First-principles data

r2SCAN+DMFT at 600 K with a fixed double counting predicts that Mn2Rh (space group I4/mmm) (double counting: fixed, bands: r2scan, kelvin: 600, wavelength: 5000) has a paramagnetic gap from the DMFT optics calculation of 0.0 eV, a DMFT reflectance at 5000 nm of 83 %, a DMFT absorption coefficient at 5000 nm of 26.4 per μm, a ∫σ_DMFT(ω)dω/∫σ_band(ω)dω for ħω below 0.5 eV of 37 %, a solar absorptance αs of a planar surface (DMFT) of 34 % and a daylight transmittance of a 10 nm film of the metal from dynamical mean-field theory of 17 %.